Calculated properties

RbCuO2 [Cmcm] (at 600 K) was studied in r2SCAN, where its median v_g of heat-carrying phonons along the direction of lowest κ equals 1.3 km s⁻¹ and its median τ of heat-carrying phonons along the direction of lowest κ equals 6.2 ps.
As2 O8 Pd3 [P-1] (at 300 K) was studied in r2SCAN, where its median v_g of heat-carrying phonons along the direction of lowest κ equals 1.3 km s⁻¹ and its median τ of heat-carrying phonons along the direction of lowest κ equals 23 ps.
Ag1 Rb1 Se3 Th1 [Cmcm] (at 300 K) was studied in r2SCAN+rVV10, where its median group velocity of heat-carrying phonons along the direction of highest thermal conductivity equals 1.3 km s⁻¹ and its κ-weighted median phonon lifetime for transport along the most conductive direction equals 13 ps.
Br2 Nb1 O1 [C2] (at 300 K) was studied in r2SCAN+rVV10, where its median group velocity of heat-carrying phonons along the direction of highest thermal conductivity equals 4.8 km s⁻¹ and its κ-weighted median phonon lifetime for transport along the most conductive direction equals 3.9 ps.
Within r2SCAN+rVV10, Pt2SnSe6 [C2/m] (at 300 K) is found to have a median group velocity of heat-carrying phonons along the direction of highest thermal conductivity of 2.1 km s⁻¹ and a κ-weighted median phonon lifetime for transport along the most conductive direction of 32 ps.
Within r2SCAN+rVV10, Hf1 S1 Se1 [P3m1] (at 300 K) is found to have a median group velocity of heat-carrying phonons along the direction of highest thermal conductivity of 2.2 km s⁻¹ and a κ-weighted median phonon lifetime for transport along the most conductive direction of 19 ps.
Within r2SCAN+rVV10, Ag1 Ba1 Sc1 Te3 [P2₁/m] (at 300 K) is found to have a median v_g of heat-carrying phonons along the direction of lowest κ of 1.2 km s⁻¹ and a median τ of heat-carrying phonons along the direction of lowest κ of 22 ps.
PdSO3 [P21/m] (at 300 K) was studied in r2SCAN+rVV10, where its median group velocity of heat-carrying phonons along the direction of highest thermal conductivity equals 3.0 km s⁻¹.
Within r2SCAN+U, Ca1 Cl1 Fe1 O2 [C2/m] (at 300 K) is found to have a median group velocity of heat-carrying phonons along the direction of highest thermal conductivity of 2.3 km s⁻¹ and a κ-weighted median phonon lifetime for transport along the most conductive direction of 5.1 ps.
Within r2SCAN+rVV10, Cr1 S1 Te1 [P3m1] (at 600 K) is found to have a median v_g of heat-carrying phonons along the direction of lowest κ of 1.2 km s⁻¹ and a median τ of heat-carrying phonons along the direction of lowest κ of 19 ps.
Co2(TeO3)Cl2 [P21/m] (at 300 K) was studied in r2SCAN+U+rVV10, where its median group velocity of heat-carrying phonons along the direction of highest thermal conductivity equals 1.8 km s⁻¹ and its κ-weighted median phonon lifetime for transport along the most conductive direction equals 7.3 ps.
Within r2SCAN, Ca1 Cu1 O2 [Cmcm] (at 300 K) is found to have a median v_g of heat-carrying phonons along the direction of lowest κ of 2.3 km s⁻¹ and a median τ of heat-carrying phonons along the direction of lowest κ of 3.6 ps.
tetragonal LaOCl (at 600 K) was studied in r2SCAN, where its median group velocity of heat-carrying phonons along the direction of highest thermal conductivity equals 2.1 km s⁻¹ and its κ-weighted median phonon lifetime for transport along the most conductive direction equals 2.4 ps.
Within r2SCAN+rVV10, MnInGaS4 [R3m] (at 300 K) is found to have a median v_g of heat-carrying phonons along the direction of lowest κ of 1.4 km s⁻¹ and a median τ of heat-carrying phonons along the direction of lowest κ of 52 ps.
Se4 V1 Y1 [P-1] (at 300 K) was studied in r2SCAN+rVV10, where its median v_g of heat-carrying phonons along the direction of lowest κ equals 1.0 km s⁻¹ and its median τ of heat-carrying phonons along the direction of lowest κ equals 30 ps.
Ba1 In2 S2 Te2 [Cccm] (at 600 K) was studied in r2SCAN+rVV10, where its median v_g of heat-carrying phonons along the direction of lowest κ equals 1.2 km s⁻¹ and its median τ of heat-carrying phonons along the direction of lowest κ equals 7.7 ps.